Calculated properties

Sc3Te2Se2 [C2/m], (101) surface
functional: r2SCAN
surface energy σ: 0.46 J/m²

Ga4Al3N7 [R3m], on the lattice of Sc4Al3N7
functional: PBEsol
minimum optical phonon frequency ω_min at the Γ point (imaginary modes negative): 52.82 cm^-1

YOs₄Ge₂ [P4₂/mnm, No. 136]
functional: PBEsol
B_0: 239 GPa

Cr₄Ga [I4/m, No. 87]
functional: r2SCAN
cell volume per atom: 11.8 Å³ per atom

C₂₃H₄₀N₂O₅ [P1, No. 1]
functional: HSE06
calculated bandgap: 4.94 eV

HfRhSi, film with its surfaces parallel to the (100) planes, around 13 angstroms thick, outermost hafnium swapped out for titanium
functional: HSE06
DOS near E_F (about ±0.2 eV): 0.321 states/eV per atom

Mg₃S₂Se [P6₃mc, No. 186], at p = 2 GPa
functional: TM
threshold energy for strong absorption (10 per micrometer): 4.671 eV
reflectance at 589 nm: 14.46 %
RI at 589 nm: 2.227
k at 589 nm: 0.000
RI at 193 nm: 2.249
k at 193 nm: 1.632

La₃Ni₂Pt₁₃ [P6/mmm, No. 191]
functional: r2SCAN
plasma energy: 4.00 eV
r.m.s. Fermi speed: 3.97 ×10⁵ m/s
electrical resistivity times electron MFP: 13.3 ×10⁻¹⁶ Ω m²
smallest intraband plasma frequency: 3.85 eV
maximum plasma frequency: 4.28 eV
resistivity scaling figure of merit ρλ for the best axis: 11.2 ×10⁻¹⁶ Ω m²

ordered MgSe₀.₇₅S₀.₂₅ [R3m, No. 160], conduction electrons
functional: r2SCAN + SOC
maximum power factor divided by relaxation time at 300 K: 4.5 ×10¹⁰ W/(m K² s)
maximum power factor divided by relaxation time at 600 K: 15 ×10¹⁰ W/(m K² s)
maximum power factor divided by relaxation time at 900 K: 30 ×10¹⁰ W/(m K² s)

half-Heusler YNiBi [F4̄3m, No. 216], temperature: 300
functional: r2SCAN
κ_L along c at 300 K (r2SCAN-BTE): 7.39 W/mK

BiCuOSe [P4/nmm, No. 129], V_{Bi}⁰, Bi-rich limit
functional: r2SCAN
E_form: 0.85 eV

CaIn₂S₄ [Cccm, No. 66]
functional: r2SCAN
mean Bader basin volume V_Bader of Ca: 14.5 Å³
mean Bader basin volume V_Bader of In: 17.4 Å³
mean Bader basin volume V_Bader of S: 29.9 Å³

K₂LiIF₆ [P1̄, No. 2]
functional: r2SCAN
absolute value of eQV_zz/h at the lithium nucleus: 0.526 MHz
highest ν_NQR(Li): 0.268 MHz
principal component of the electric field gradient at the iodine site: -219 ×10²¹ V/m²
iodine electric field gradient (EFG) asymmetry parameter: 0.02
absolute value of eQV_zz/h at the iodine nucleus: 3639 MHz
highest ν_NQR(I): 1092 MHz

Ta5GaSi2 [I4/mcm], neutral Ga vacancy, 32-atom cell, from the pure elements
functional: PET-OMat-S (machine-learned potential)
E_form: 3.39 eV

Mg₂Ga₂Al₃ [Cmmm, No. 65]
functional: r2SCAN
Im ε_inter at ħω = 3 eV: 9.3
Im ε_inter at ħω = 5 eV: 2.0

C₂₉H₃₅NO₆ [P1, No. 1]
functional: r2SCAN+rVV10
effective electron mass at 12° to the c direction: 13 m_e
conduction-band effective mass 13° off the bc-plane normal: 17 m_e
effective mass of electrons (23° from the normal to the a–c plane): 38 m_e